First-principles data

r2SCAN meta-GGA predicts that Zr<sub>4</sub>Cu<sub>2</sub>In<sub>5</sub> (space group I4/mmm) has a magnetic moment per formula unit of 0.00 μB. r2SCAN meta-GGA gives V2Fe3Sn3 (space group Pmmm) (remark: another spin order may be lower) a total spin moment of 7.82 μB per formula unit. r2SCAN meta-GGA predicts that ZrNi<sub>4</sub>Ag (space group F-43m) (remark: the magnetic order is undecided) has a net moment of 0.00 μB/formula unit. vdW-DF-cx predicts that 2H-molybdenum(IV) telluride has a net magnetic moment of 0.00 μB/formula unit. MVS gives Fe<sub>2</sub>CoPd<sub>8</sub> (space group C2/m) (remark: another spin order may be lower) a total spin moment per formula unit of 11.18 μB. r2SCAN meta-GGA predicts that NaLi<sub>2</sub>FeAs<sub>2</sub> (space group I-42d) has a magnetic moment per formula unit of 0.00 μB. r2SCAN meta-GGA gives MnIn<sub>5</sub> (space group I4/mcm) a magnetic moment of 0.00 μB/formula unit. OFR2 predicts that cubanite (CuFe2S3) (space group Pnma) (remark: in its own antiferromagnetic order) has a total spin moment of 0.00 μB per formula unit. HSE12 predicts that Pd<sub>2</sub>NiAu (space group P4/mmm) (remark: other calculations of this phase find no net moment) has a total magnetic moment of 1.74 μB/formula unit. r2SCAN+rVV10 gives CaTeF<sub>6</sub> (space group Fm-3m) a total magnetic moment of 0.00 μB per formula unit. r2SCAN+rVV10 predicts that Re<sub>2</sub>Pt<sub>2</sub>Se<sub>5</sub>Te<sub>3</sub> (space group P3m1) (remark: another spin order may be lower) has a total spin moment of 3.99 μB/formula unit. r2SCAN meta-GGA gives BaLa<sub>2</sub>Ga<sub>2</sub>As<sub>4</sub> (space group Pc) a magnetic moment of 0.00 μB per formula unit. r2SCAN+rVV10 predicts that Cs<sub>8</sub>Co<sub>2</sub>S<sub>5</sub>I<sub>3</sub> (space group Cm) has a magnetic moment of 1.00 μB per formula unit. HSE06 hybrid DFT gives B2 CoFe (space group Pm-3m) a net magnetic moment of 4.99 μB per formula unit. r2SCAN+rVV10 predicts that Ba3Pd2Cu2 (space group R-3m) has a net magnetic moment of 0.00 μB per formula unit. r2SCAN meta-GGA gives Mn<sub>4</sub>Sn<sub>3</sub> (space group Pnma) a total spin moment of 14.48 μB per formula unit.